{"formula": "LiPb₂MnO₆", "sg": "R3, No. 146", "xc": "DFT (r2SCAN)", "resistivity times mean free path along worst axis [×10⁻¹⁶ Ω m²]": 108, "spin polarisation of current [%]": 20}
{"formula": "Cu₂GeTe₃", "sg": "Fdd2, No. 43", "xc": "r2SCAN+rVV10", "resistivity times mean free path along worst axis [×10⁻¹⁶ Ω m²]": 434}
{"formula": "BaLaAu2", "sg": "P21/m", "xc": "DFT (r2SCAN)", "resistivity times mean free path along worst axis [×10⁻¹⁶ Ω m²]": 25.9}
{"formula": "FePt", "sg": "Pmma, No. 51", "xc": "DFT (r2SCAN)", "resistivity times mean free path along worst axis [×10⁻¹⁶ Ω m²]": 12.5, "spin polarisation of current [%]": 57}
{"formula": "YAuSi", "sg": "P6₃/mmc, No. 194", "xc": "DFT (r2SCAN)", "resistivity times mean free path along worst axis [×10⁻¹⁶ Ω m²]": 21.4}
{"formula": "YZr₃Zn₈", "sg": "P3m1, No. 156", "xc": "DFT (r2SCAN)", "resistivity times mean free path along worst axis [×10⁻¹⁶ Ω m²]": 21.8, "spin polarisation of current [%]": -36}
{"formula": "V₅Cu", "sg": "Cmmm, No. 65", "xc": "DFT (r2SCAN)", "resistivity times mean free path along worst axis [×10⁻¹⁶ Ω m²]": 16.8}
{"formula": "CaYPt4In2", "sg": "P-6m2", "xc": "DFT (r2SCAN)", "resistivity times mean free path along worst axis [×10⁻¹⁶ Ω m²]": 20.2}